TM predicts that tetragonal Ti3Pt2Ga in No. 123 has a cell volume (Z = 1) of 90.86 Å³. r²SCAN+D3(BJ) predicts that monoclinic LaSc2H3At6 in No. 8 has a volume of the conventional unit cell (Z = 2) of 663.7 Å³ and a volume per atom of 27.65 Å³. r2SCAN predicts that Cr3Te4 in C2/m has a cell volume V (14 atoms) of 350.8 Å³. r2SCAN predicts that Ce6Mg23As in Fm-3m has a volume of the conventional unit cell (120 atoms) of 3091 Å³.